Computed values

tetragonal SrAg2GaAl (No. 129) by r2SCAN -> shortest Ag–Al distance 2.62 Å, shortest Ag–Ga distance 2.68 Å, shortest Sr–Ag distance 3.42 Å
monoclinic Sc3O2Se2 (No. 12) by r2SCAN -> shortest Sc–O distance 2.09 Å, shortest Sc–Se distance 2.69 Å
Ca2Pd4ZnGe3 (P-4m2) by r2SCAN -> shortest Pd–Ge distance 2.44 Å, shortest Pd–Zn distance 2.52 Å, shortest Ca–Pd distance 3.26 Å
monoclinic Ca4CuIn (No. 15) by r2SCAN -> shortest Ca–Cu distance 2.98 Å, shortest Ca–In distance 3.30 Å
Cs3ScSb2 (Ibam) by r2SCAN+rVV10 -> shortest Sc–Sb distance 2.89 Å, Cs–Cs nearest-neighbor distance 3.75 Å, shortest Cs–Sb distance 3.78 Å